[r2SCAN+U] Mn₆Mg₄BaO₁₅ (space group Im3̄m): rigidity modulus = 77.8 GPa, Young modulus = 196 GPa, Poisson's ratio = 0.26, D_calc = 4.72 g/cc, bulk modulus B = 138 GPa, Ranganathan–Ostoja-Starzewski anisotropy index = 0.15
[vdW-DF3-opt1] TaScN₂ (space group R3m): computed electronic band gap = 0.0 eV
[r2SCAN meta-GGA] Pd₄Sr₂Si₃ (space group Cmce): Pd 4d orbital occupancy per atom = 9.4, band center ε_4d − E_F of occupied Pd states = -3.65 eV, Si 3p orbital occupancy per atom = 3.1, band center ε_3p − E_F of occupied Si states = -3.30 eV
[r2SCAN meta-GGA] C14 Fe₂Hf: rigidity modulus = 92 GPa, Young modulus = 229 GPa